DFT results

monoclinic yttrium bismuth selenide Y5BiSe4 in #12
functional: r2SCAN+rVV10
second-order elastic constant C46: -26.2 GPa

2H-MoSe2, F substituting for Se
functional: r2SCAN+rVV10 with HSE06 band edges
remark: The perfect crystal gains by a distortion that a defect or a carrier set off in another calculation, so it is probably unstable at 0 K, and these numbers are for the undistorted form
(1+/0) thermodynamic transition level above the valence band edge: 0.63 eV
(1+/0) thermodynamic transition level below the conduction band edge: 0.84 eV
(0/1-) thermodynamic transition level above the valence band edge: 1.42 eV
(0/1-) thermodynamic transition level below the conduction band edge: 0.05 eV

monoclinic thulium uranium oxide Tm3U2O10 in #12
functional: r2SCAN+U
μ_net without 4f moments: 1 μB per formula unit
magnetization excluding 4f moments: 0.064 T

ZrNb3Se8 in R-3m, +2.4% biaxial strain in the (0001) plane, other dimensions held
functional: MS-PBEl
density of states within about 0.4 eV of the Fermi energy: 0.559 states/eV per atom

tetragonal intermetallic MgY3Al2 in #123
functional: GGA-PBEsol
density of states within about 0.4 eV of the Fermi energy: 0.616 states/eV per atom

rhombohedral YbNb(BO3)2 in #148
functional: r²SCAN
ħω_p: 0.68 eV
vF,rms: 0.61 ×10⁵ m/s
electrical resistivity times electron MFP: 73.4 ×10⁻¹⁶ Ω m²
minimum plasma frequency: 0.63 eV
maximum Drude plasma frequency: 0.76 eV
ρλ product along the best axis: 58.0 ×10⁻¹⁶ Ω m²

tetragonal intermetallic Cr4Mg in #87, on the lattice of Cr4Al
functional: PET-OMat-S (machine-learned potential)
C44: 51.68 GPa
VRH Poisson's ratio: 0.365
speed of sound (longitudinal, polycrystalline): 6.770 km s⁻¹
polycrystalline transverse sound velocity: 3.119 km s⁻¹
Debye temperature (elastic): 456.6 K

triclinic ordered GeSe0.25S0.75 in #2, Ge 3d5/2 core level
functional: HSE06
EB referred to the valence-band maximum (VBM): 29.33 eV

trigonal erbium aluminum germanide ErAl2Ge2 in #164
functional: r²SCAN
mean atomic volume: 20.3 Å³ per atom

orthorhombic intermetallic SrRhPdAl5 in #44
functional: r²SCAN
unscreened free-carrier plasma energy ħω_p: 4.96 eV
smallest principal value of unscreened ħω_p: 4.05 eV
lowest plasmon energy: 14.60 eV
Q_LSP (−ε′/ε″) at 633 nm: 0.62
solar absorptance of an opaque sample: 35 %
visible transmittance T_vis at a film thickness of 10 nm: 35 %

monoclinic HfZrTiPd4As4 in #6, at 300 K
functional: r²SCAN
50% thermal conductivity accumulation frequency: 41 cm⁻¹
90% thermal conductivity accumulation frequency: 75 cm⁻¹

rhombohedral ordered Hf0.25Zr0.75Sb in #146
functional: r²SCAN
magnitude of e²qQ/h at the Zr site: 12.7 MHz
highest ν_NQR(Zr): 3.82 MHz